Computed values

VGa4 (Im-3m) by LDA -> magnetic moment per formula unit 0.35 μB
Pd3NiZn2 (Cmmm) by r²SCAN (remark: other calculations of this phase find no net moment) -> magnetic moment per formula unit 0.74 μB
YGeSbO6 (R3) by HSE06 -> magnetic moment per formula unit 0.00 μB
Pd3Pt2In6 (P4/mmm) by GGA-PBE -> magnetic moment per formula unit 0.00 μB
Mg3Ag5 (P-4m2) by r²SCAN -> magnetic moment per formula unit 0.00 μB
Ba2MnCd2As2O2 (I4/mmm) by r²SCAN -> magnetic moment per formula unit 0.00 μB
AcO(NO3) (Pmmn) by r²SCANh -> magnetic moment per formula unit 0.00 μB
antiperovskite Fe3RhN (Pm-3m) by r²SCAN+rVV10 -> magnetic moment per formula unit 9.58 μB
SrAgH (Cmcm) by r²SCAN -> magnetic moment per formula unit 0.00 μB
Li2AgBiSe3 (R3m) by r²SCAN+rVV10 -> magnetic moment per formula unit 0.00 μB
NaCuFeF6 (P321) by PBE+U (remark: another spin order may be lower) -> magnetic moment per formula unit 4.00 μB
ThRhIn5 (P4/mmm) by r²SCAN -> magnetic moment per formula unit 0.00 μB
ZrHS (P4/nmm) by r²SCAN -> magnetic moment per formula unit 0.00 μB
PaU3S4 (R-3m) by r²SCAN -> magnetic moment per formula unit 8.8 μB
trippkeite copper(II) metaarsenite by BEEF-vdW (remark: in its own antiferromagnetic order) -> magnetic moment per formula unit 0.00 μB
Hf2O2SeS (P21) by GGA-PBE -> magnetic moment per formula unit 0.00 μB
L12 Fe3Ni (Pm-3m) by GGA-PBE -> magnetic moment per formula unit 6.00 μB
NaScO2 (Fd-3m) by r²SCAN+rVV10 -> magnetic moment per formula unit 0.00 μB
LuFe2O4 (R-3m) by rVV10 (remark: in its own antiferromagnetic order) -> magnetic moment per formula unit 0.00 μB
NiInGe (I4_1/acd) by r²SCAN -> magnetic moment per formula unit 0.00 μB
CoAg (Pmma) by GGA-PBE (remark: another spin order may be lower) -> magnetic moment per formula unit 1.74 μB
Cr2Te2BrI (Pmm2) by HISS -> magnetic moment per formula unit 6.00 μB
Mg4VO5 (I4/m) by HSE06 (remark: not the ground state) -> magnetic moment per formula unit 3.0 μB
Li7BaCd (P4/mmm) by r²SCAN+rVV10 -> magnetic moment per formula unit 0.00 μB
Zr4CoGe (I422) by r²SCAN -> magnetic moment per formula unit 0.00 μB
MoZnGa2Ge (C2/m) by r²SCAN -> magnetic moment per formula unit 0.00 μB
FeIr3 (Pm-3m) by PBEsol+SOC -> magnetic moment per formula unit 0.00 μB
Rb2NaMnF6 (I4/mmm) by r²SCAN (remark: the magnetic order is undecided) -> magnetic moment per formula unit 4.0 μB
Pu2O3 (P-3m1) by r²SCAN -> magnetic moment per formula unit 10.0 μB
ScSI (Pmmn) by rev-vdW-DF2 -> magnetic moment per formula unit 0.00 μB
RbMoS2 (P2_1/m) by r²SCAN -> magnetic moment per formula unit 0.00 μB
La2Eu2C2Cl5 (Immm) by r²SCAN+rVV10 (remark: the magnetic order is undecided) -> magnetic moment per formula unit 13.36 μB